{"formula": "In2CrTe4", "sg": "C2, no. 5", "xc": "r2SCAN meta-GGA", "cell volume (Z = 2) [Å³]": 485.5}
{"formula": "SiSSe", "sg": "Pmm2, no. 25", "xc": "rev-vdW-DF2", "remark": "doubtful: it relaxed to a cell whose proportions differ from the given one's by over 8%", "cell volume [Å³]": 68.65, "number of formula units Z": 1}
{"formula": "Sr3Ti2RuO9", "sg": "P-3m1, no. 164", "xc": "optB88-vdW", "cell volume [Å³]": 183.1, "number of atoms in the cell": 15, "volume per atom [Å³]": 12.20}
{"formula": "perovskite TbScO3", "xc": "BLYP", "cell volume (Z = 4) [Å³]": 258.8}
{"formula": "TiTaO4", "sg": "P2/c, no. 13", "xc": "r2SCAN meta-GGA", "cell volume [Å³]": 134.1, "number of atoms in the cell": 12}
{"formula": "CaHf2N3", "sg": "C2/m", "xc": "r2SCAN+rVV10", "cell volume (24 atoms) [Å³]": 293.3}
{"formula": "Nb3C", "sg": "Pmmn, no. 59", "xc": "DFT (PBEsol)", "cell volume (8 atoms) [Å³]": 118.9}
{"formula": "Bi2CuFeO6", "sg": "R3, no. 146", "xc": "r2SCAN+U", "cell volume (hexagonal axes) [Å³]": 362.7, "number of atoms in the cell": 30}
{"formula": "In2Al3As2P3", "sg": "Cm, no. 8", "xc": "MACE-MPA-0 (machine-learned potential)", "cell volume [Å³]": 476.7, "number of formula units Z": 2}
{"formula": "Rb2AgInCl6 double perovskite", "sg": "Fm-3m", "xc": "r2SCAN meta-GGA", "cell volume [Å³]": 1127, "number of atoms in the cell": 40}
{"formula": "B19 TiAu", "xc": "rMS-RPBEl", "remark": "doubtful", "cell volume [Å³]": 67.14, "number of atoms in the cell": 4, "volume per atom [Å³]": 16.78}
{"formula": "Dion–Jacobson layered perovskite CsLaNb2O7", "xc": "r2SCAN meta-GGA", "cell volume [Å³]": 172.9, "number of formula units Z": 1, "volume per atom [Å³]": 15.72}
{"formula": "Sc2Cr4Ga3N3", "sg": "C2/c, no. 15", "xc": "r2SCAN meta-GGA", "cell volume [Å³]": 613.4, "number of formula units Z": 4}
{"formula": "tetragonal PbTiO3", "sg": "P4mm, no. 99", "xc": "r2SCAN meta-GGA", "remark": "doubtful: it relaxed to a cell whose proportions differ from the given one's by over 8%", "cell volume (5 atoms) [Å³]": 65.18}
{"formula": "NiNb4C2S4", "sg": "P2/m, no. 10", "xc": "r2SCAN meta-GGA", "cell volume [Å³]": 161.8, "number of formula units Z": 1, "volume per atom [Å³]": 14.71}
{"formula": "CoCrS2", "sg": "R-3m", "xc": "DFT (PBE)", "cell volume (hexagonal axes, 12 atoms) [Å³]": 173.0}